Simulation summary

[DFT (PBEsol)] AlB₄N₅ (space group I-4m2, tetragonal), -2% uniaxial strain along [110] (remark: without LO-TO splitting): highest zone-center phonon = 1201 cm-1
[r2SCAN meta-GGA] NiIrP (space group F-43m): colour CIELAB (L*) = 77, colour CIELAB (a*) = 2, colour CIELAB (b*) = 10, colour CIELAB (C*) = 10
[r2SCAN+rVV10 with HSE06 band edges] Cc Cu2SiSe3(010) on F-43m ZnTe(110): valence offset (film less substrate) = 0.0460 eV, conduction offset (film less substrate) = -0.575 eV
[r2SCAN meta-GGA] RhPd₂Pt₈ (space group C2/m, monoclinic): resistivity times mean free path along worst axis = 7.48 ×10⁻¹⁶ Ω m², spin polarisation of current = 6 %
[r2SCAN meta-GGA] TiPdCuZn (space group F-43m): absorption of a small sphere in water (400 to 700 nm) = 15 μm²/μm³, absorption of a small sphere in water (700 to 1350 nm) = 6.3 μm²/μm³
[DFT (PBEsol)] MgSn2As2 (space group R-3m): lowest optical phonon at the zone centre (negative if imaginary) = 67.87 cm⁻¹
[r2SCAN meta-GGA] lithium calcium germanate (space group I-42m, tetragonal): strongest infrared line = 499 cm-1, strongest infrared line's intensity = 1216 km/mol, total infrared intensity = 4342 km/mol, highest polar longitudinal frequency = 819 cm-1
[r2SCAN+D3(BJ)-ATM] C3H8ClNO4 (space group P21/c), at 4 GPa: electron effective mass = 1.40 m_e
[r2SCAN+rVV10] Fd-3m Ge(110) on F-43m BeTe(110): valence offset (film less substrate) = 0.92 eV
[r2SCAN meta-GGA] LaY2ZrN4 (space group P2/m): quadrupole coupling size (Zr) = 19.5 MHz, highest NQR line (Zr) = 5.78 MHz
[r2SCAN meta-GGA] MgPd4Cu3 (space group P4/mmm): reflectance (450 nm) = 55 %, reflectance (550 nm) = 61 %, reflectance (633 nm) = 64 %, reflectance (650 nm) = 64 %
[DFT (PBEsol)] Y3Sc2InN6 (space group C2/m): calculated smallest direct gap = 0.643 eV
[r2SCAN meta-GGA] YCuAl₂ (space group Cmcm, orthorhombic): interband ε2 (3 eV) = 13, interband ε2 (5 eV) = 7.4
[r2SCAN meta-GGA] Ba₂PdPt₃Ge₄ (space group P-4m2, tetragonal): volume = 20.9 Å³/atom
[r2SCAN meta-GGA] HfTaGe (space group Pnma, orthorhombic): colour CIELAB (L*) = 76, colour CIELAB (a*) = 0.00, colour CIELAB (b*) = 4, colour CIELAB (C*) = 4
[r2SCAN meta-GGA] Nd8CoGa3 (space group P63mc): bulk modulus = 46 GPa